When Cs6 Os1 P4 [P63mc] is calculated with r2SCAN+rVV10, the energy above hull is 26 meV/atom, the cohesive energy is 2.95 eV/atom, the states at Fermi level is 0.29 per eV per atom, the unenhanced Sommerfeld coefficient is 7.5 mJ/(mol K²), the density is 4.38 g/cm³ and the formation energy with spin-orbit coupling is -0.451 eV/atom.
We ran DFT (r2SCAN) on Ru1 Si1 Ti1 [P-62m] and found that its energy above hull is 37 meV/atom, its cohesive energy is 6.10 eV/atom, its states at Fermi level is 0.56 per eV per atom, its unenhanced Sommerfeld coefficient is 3.99 mJ/(mol K²) and its density is 6.91 g/cm³.
When MgPd6Cu5 [Cmmm] is calculated with DFT (r2SCAN), the energy above hull is 0.0 meV/atom, the cohesive energy is 4.07 eV/atom, the states at Fermi level is 0.24 per eV per atom, the unenhanced Sommerfeld coefficient is 6.7 mJ/(mol K²) and the density is 10.03 g/cm³.
When Al11 Y3 [Immm] is calculated with DFT (r2SCAN), the energy above hull is 35 meV/atom, the cohesive energy is 4.07 eV/atom, the states at Fermi level is 0.29 per eV per atom, the unenhanced Sommerfeld coefficient is 9.7 mJ/(mol K²) and the density is 3.46 g/cm³.
When Au6 Cu3 Ga2 [P-1] is calculated with DFT (r2SCAN), the energy above hull is 41 meV/atom, the cohesive energy is 3.52 eV/atom, the states at Fermi level is 0.27 per eV per atom, the unenhanced Sommerfeld coefficient is 7.0 mJ/(mol K²), the density is 14.53 g/cm³ and the formation energy with spin-orbit coupling is -0.080 eV/atom.
We ran DFT (r2SCAN) on Mg1 P2 Ru2 [I4/mmm] and found that its energy above hull is 0.0 meV/atom, its cohesive energy is 4.94 eV/atom, its states at Fermi level is 0.38 per eV per atom, its unenhanced Sommerfeld coefficient is 4.55 mJ/(mol K²) and its density is 6.48 g/cm³.
We ran DFT (r2SCAN) on Ag5 Al3 Ba2 [Ibam] and found that its energy above hull is 98 meV/atom, its cohesive energy is 3.12 eV/atom, its states at Fermi level is 0.49 per eV per atom, its unenhanced Sommerfeld coefficient is 11.5 mJ/(mol K²) and its density is 6.24 g/cm³.
We ran DFT (r2SCAN) on Fe4 Sb12 Yb1 [Im-3] and found that its energy above hull is 53 meV/atom, its cohesive energy is 3.09 eV/atom, its states at Fermi level is 0.33 per eV per atom, its unenhanced Sommerfeld coefficient is 13.1 mJ/(mol K²), its density is 7.96 g/cm³ and its formation energy with spin-orbit coupling is -0.076 eV/atom. In experiments on it, the Sommerfeld coefficient is 75 mJ/(mol K²) (filled skutterudite, polycrystal, approximate, fit from 5 to 15 K; rises at lower temperature, specific heat).
We ran DFT (r2SCAN) on Ca2 In2 N1 Sr2 [I41/amd] and found that its energy above hull is 25 meV/atom, its cohesive energy is 3.17 eV/atom, its states at Fermi level is 0.42 per eV per atom, its unenhanced Sommerfeld coefficient is 6.93 mJ/(mol K²) and its density is 4.31 g/cm³.
We ran DFT (r2SCAN) on Ca1 In1 Ni5 [R-3m] and found that its energy above hull is 12 meV/atom, its cohesive energy is 4.12 eV/atom, its states at Fermi level is 0.63 per eV per atom, its unenhanced Sommerfeld coefficient is 10.36 mJ/(mol K²) and its density is 7.51 g/cm³.
When Co5 Ni5 Pt2 [C2/m] is calculated with DFT (r2SCAN), the energy above hull is 40 meV/atom, the cohesive energy is 4.90 eV/atom, the states at Fermi level is 0.64 per eV per atom, the unenhanced Sommerfeld coefficient is 18.1 mJ/(mol K²), the density is 11.72 g/cm³ and the formation energy with spin-orbit coupling is -0.040 eV/atom.
When Co3Sn7 [Im-3m] is calculated with DFT (r2SCAN), the energy above hull is 123 meV/atom, the cohesive energy is 3.58 eV/atom, the states at Fermi level is 0.32 per eV per atom, the unenhanced Sommerfeld coefficient is 7.5 mJ/(mol K²), the density is 8.69 g/cm³ and the formation energy with spin-orbit coupling is 0.126 eV/atom.